Computed values

Task: estimate the BLYP result for IrRhPb4 (space group P4/mmm).
Answer: cell volume (6 atoms) 161.9 Å³ and volume per atom 26.98 Å³

Q: What does DFT-LDA give for MnMgCl4 (space group P2/m, monoclinic)?
A: The unit cell volume (6 atoms) is 123.7 Å³.

Task: estimate the DFT (PBEsol) result for SnTa3 (space group Cmmm, orthorhombic).
Answer: volume of the conventional unit cell 145.4 Å³ and number of atoms in the cell 8

Task: estimate the r2SCAN+rVV10 result for ThCaSi2 (space group Pmmn, orthorhombic).
Answer: volume of the conventional unit cell 379.4 Å³ and number of formula units Z 4

Task: estimate the r2SCAN+rVV10 result for SnBe2Cs4GeTe8 (space group F222, orthorhombic).
Answer: unit cell volume (64 atoms) 2541 Å³

Q: What does DFT (PBEsol) give for MgCdTe2 (space group I-42d)?
A: The volume of the conventional unit cell is 539.9 Å³ and the number of atoms in the cell is 16.

Q: What does HSE06+D3 give for As2Se3 (space group C2/m, monoclinic)?
A: The conventional cell volume (Z = 4) is 482.9 Å³.

Q: What does r2SCAN meta-GGA give for GaLiTe2 (space group R3m, rhombohedral)?
A: The volume of the conventional unit cell (hexagonal axes) is 358.4 Å³ and the number of formula units Z is 3.

Task: estimate the HSE06 hybrid DFT result for FeCr3 (space group P6_3/mmc, hexagonal) (remark: doubtful: it relaxed to a cell whose proportions differ from the given one's by over 8%).
Answer: conventional cell volume (8 atoms) 88.21 Å³

Q: What does B3PW91 give for stannite CdCu2GeSe4 (space group I-42m, tetragonal)?
A: The cell volume V is 377.0 Å³ and the number of formula units Z is 2.

Task: estimate the r2SCAN+rVV10 result for V2BiLuO8 (space group I-4m2, tetragonal).
Answer: cell volume (24 atoms) 321.4 Å³ and volume per atom 13.39 Å³

Task: estimate the r2SCAN+rVV10 result for HfSn2O4 (space group P42/mbc).
Answer: cell volume V (Z = 4) 473.2 Å³

Q: What does DFT (PBEsol) give for RhNiCa2 (space group Immm, orthorhombic)?
A: The unit cell volume (Z = 2) is 151.3 Å³.

Task: estimate the optB88-vdW result for TaReSe4 (space group P-6m2).
Answer: unit cell volume 132.6 Å³ and number of formula units Z 1

Task: estimate the r2SCAN meta-GGA result for Ni3CaO4 (space group Pm-3n, cubic).
Answer: cell volume 158.2 Å³ and number of atoms in the cell 16

Task: estimate the r2SCAN+rVV10 result for Cs2LiPd3RhTe6 (space group R-3m).
Answer: unit cell volume (hexagonal axes, Z = 3) 1140 Å³ and volume per atom 29.24 Å³

Task: estimate the DFT (PBE) result for MoW (space group R-3m, rhombohedral).
Answer: cell volume (hexagonal axes, 6 atoms) 97.96 Å³ and volume per atom 16.33 Å³

Q: What does r2SCAN meta-GGA give for Ba3In2Sn2 (space group Immm)?
A: The cell volume is 538.6 Å³, the number of formula units Z is 2 and the volume per atom is 38.47 Å³.

Task: estimate the HSE06 hybrid DFT result for K3Cu3Sb2 (space group R-3m).
Answer: volume of the conventional unit cell (hexagonal axes) 699.8 Å³, number of formula units Z 3 and volume per atom 29.16 Å³

Q: What does EAM (force field) give for Al2Co3 (space group R-3m, rhombohedral)?
A: The unit cell volume (hexagonal axes) is 419.7 Å³ and the number of formula units Z is 6.

Q: What does HSE06 hybrid DFT give for AlY4S3 (space group I4/mmm, tetragonal)?
A: The unit-cell volume is 360.6 Å³, the number of atoms in the cell is 16 and the volume per atom is 22.54 Å³.

Q: What does SevenNet-l3i5 (machine-learned potential) give for Lu5GdN6 (space group C2/m, monoclinic)?
A: The unit-cell volume (24 atoms) is 330.7 Å³ and the volume per atom is 13.78 Å³.

Q: What does r2SCAN+U give for GaNiO3 (space group P-1, triclinic)?
A: The unit cell volume is 94.40 Å³ and the number of formula units Z is 2.

Task: estimate the r2SCAN+U result for CoTe2O5 (space group Pnma, orthorhombic).
Answer: conventional cell volume 943.4 Å³ and number of formula units Z 8

Q: What does DFT (PBEsol) give for ZrHfN2 (space group C2/m, monoclinic)?
A: The unit cell volume is 185.3 Å³ and the number of formula units Z is 4.

Q: What does PET-OMAD-S (machine-learned potential) give for NbMo (space group Pm-3m)?
A: The cell volume is 32.59 Å³ and the number of formula units Z is 1.

Q: What does r2SCAN+rVV10 give for CoSeCl (space group P2_1/m, monoclinic)?
A: The conventional cell volume is 113.7 Å³ and the number of atoms in the cell is 6.

Task: estimate the r2SCAN+rVV10 result for PbAs4Te7 (space group P-3m1, trigonal).
Answer: unit cell volume (Z = 1) 348.2 Å³

Q: What does PET-OMat-S+D3(BJ) (machine-learned potential) give for CdIn4As4S (space group R3m, rhombohedral)?
A: The unit cell volume (hexagonal axes) is 839.8 Å³ and the number of atoms in the cell is 30.

Task: estimate the r2SCAN+U result for monophosphate tungsten bronze W4O14P.
Answer: conventional cell volume (Z = 4) 1043 Å³

Task: estimate the r2SCAN+U+rVV10 result for MnNbBr6 (space group R-3).
Answer: volume of the conventional unit cell (hexagonal axes) 656.4 Å³, number of formula units Z 3 and volume per atom 27.35 Å³

Task: estimate the PET-OMat-S+D3(BJ) (machine-learned potential) result for T2-Al2MgC2.
Answer: volume of the unit cell (Z = 1) 55.85 Å³ and volume per atom 11.17 Å³